DFT results

r2SCAN gives ZrTi2PtN (space group P4/mmm) an atomization energy per atom with SOC of 6.26 eV/atom. r2SCAN gives Na3Ca2TaO6 (space group Fddd) an atomization energy per atom with SOC of 5.43 eV/atom.